First-principles data

ZnCuLa2 in P4/mmm | r2SCAN | unit cell volume (Z = 1) 101.5 Å³
Pt2Si in P-62m | r2SCAN+rVV10 | volume of the conventional unit cell 130.5 Å³ | number of atoms in the cell 9
GaHo in Cmcm | r2SCAN | unit-cell volume (Z = 4) 186.2 Å³ | volume per atom 23.27 Å³
Al6NiCo5 in P2/m | r2SCAN | volume of the unit cell 136.1 Å³ | number of formula units Z 1
Ti7F27 in C2 | r2SCANh | cell volume 1352 Å³ | number of formula units Z 2 | volume per atom 19.88 Å³
Ag4SiGeS6 in Cm | PET-MAD-S 1.6 (machine-learned potential) | conventional cell volume 521.5 Å³ | number of formula units Z 2
Y2SbO5 in P-1 | r2SCAN+rVV10 | unit cell volume (64 atoms) 868.5 Å³
Ag2PdMg in P4/mmm | r2SCAN | unit cell volume 65.72 Å³ | number of atoms in the cell 4
GaFePo2 in P2/c | r2SCAN | volume of the conventional unit cell 503.7 Å³ | number of formula units Z 4
Pb3ZrSn2O9 in Pmm2 | PBE | conventional cell volume (Z = 1) 217.7 Å³ | volume per atom 14.51 Å³
BaAg2Rb2Cl6 in C2/m | r2SCAN+rVV10 | unit cell volume (22 atoms) 708.4 Å³
Mo4WZrN6 in P3m1 | CHGNet 0.3.0 (machine-learned potential) | volume of the conventional unit cell (Z = 1) 126.7 Å³ | volume per atom 10.56 Å³
BaSrLaNbO6 in Cm | HSE06 | unit cell volume 311.1 Å³ | number of atoms in the cell 20
Au2Nb in Immm | WC | volume of the conventional unit cell (Z = 2) 102.5 Å³ | volume per atom 17.09 Å³
tetragonal spinel V2MnO4 in I4_1/a | r2SCAN+U | volume of the unit cell 310.5 Å³ | number of atoms in the cell 28
GaAl5Pd2Ni8 in I4/mmm | r2SCAN | volume of the unit cell 382.9 Å³ | number of formula units Z 2
Zn4S2SeTe in P3m1 | PBEsol | conventional cell volume 176.2 Å³ | number of formula units Z 1
Y2La3Ag in P4/mmm | mBEEF | volume of the unit cell (6 atoms) 197.5 Å³
ZrLa2CaO6 in R3 | r2SCAN | unit cell volume (hexagonal axes) 450.0 Å³ | number of formula units Z 3
Y2CuPSe2 in I-4m2 | LDA | unit-cell volume 317.8 Å³ | number of formula units Z 2
Co2Pt4Ni3 in C2/m | PBEsol | unit cell volume 227.3 Å³ | number of atoms in the cell 18
BiBaTeS2 in Cmce | r2SCAN+rVV10 | cell volume 1204 Å³ | number of formula units Z 8
Co2Gd2Si3Ge3 in C2 | r2SCAN | unit cell volume 332.7 Å³ | number of atoms in the cell 20
Al4N3P in P3m1 | LDA | volume of the conventional unit cell 98.05 Å³ | number of formula units Z 1
FeB-type HfSi | optB86b-vdW | unit cell volume (Z = 4) 135.7 Å³
Ga15SbTe8Se32 in I-4 | r2SCAN | cell volume V 3050 Å³ | number of formula units Z 2
Al4LaSi3 in P-1 | r2SCAN | unit cell volume 330.7 Å³ | number of formula units Z 2
Pd4Pb5 in R-3m | r2SCAN | conventional cell volume (hexagonal axes) 634.8 Å³ | number of formula units Z 3
Pb2Ag5O6 in P-31m | PBE | cell volume V (13 atoms) 206.5 Å³
CaWO4 in I41/a | PET-MAD-S 1.6 (machine-learned potential) | cell volume (Z = 4) 312.7 Å³
Pd in Fm-3m | GFN1-xTB (tight binding) | cell volume (4 atoms) 63.21 Å³
Ca3GeO5 in P-43m | r2SCAN+rVV10 | unit cell volume 128.7 Å³ | number of atoms in the cell 9